Within r2SCAN + SOC, holes in tetragonal Pt2CuIn (space group P4/mmm) (remark: The undoped crystal's own electrons and holes change the coefficient by 10 μV/K or more up to 10²¹ per cm³ at 300 K, up to 10²¹ at 600 K and up to 10²¹ at 900 K, and the second set's often at heavier doping and lower temperature too. Those values hang on the overlap, and on giving electrons and holes the same relaxation time) is found to have an absolute Seebeck coefficient S(T = 300 K) at doping level N = 1e+18 cm⁻³ of 1 uV/K, an absolute Seebeck coefficient S(T = 300 K) at doping level N = 1e+19 cm⁻³ of 1 uV/K, an absolute Seebeck coefficient S(T = 300 K) at doping level N = 1e+20 cm⁻³ of 1 uV/K and an absolute Seebeck coefficient S(T = 300 K) at doping level N = 1e+21 cm⁻³ of 1 uV/K.

Conduction-band electrons in rhombohedral Bi2S3 (space group R-3m) was studied in HSE06 + SOC, where its absolute Seebeck coefficient S(T = 300 K) at doping level N = 1e+18 cm⁻³ equals -330 uV/K, its absolute Seebeck coefficient S(T = 300 K) at doping level N = 1e+19 cm⁻³ equals -153 uV/K and its absolute Seebeck coefficient S(T = 300 K) at doping level N = 1e+20 cm⁻³ equals -54 uV/K.